Calculated properties

At the SevenNet-l3i5 (machine-learned potential) level, Ag$_8$Sn$_3$Ge (space group P1, no. 1) shows an enthalpy of formation of 0.04 eV atom⁻¹.
At the HSE06 + spin-orbit coupling level, Ag$_2$HgSiSe$_4$ (space group I$\bar{4}$2m, no. 121) shows an a-axis Seebeck coefficient α$_a$ (undoped, T = 600 K) of -510 μV/K, an a-axis Seebeck coefficient α$_a$ (undoped, T = 900 K) of -347 μV/K, a thermoelectric power of the undoped crystal parallel to the c axis at 600 K of -698 μV/K and a thermoelectric power of the undoped crystal parallel to the c axis at 900 K of -436 μV/K.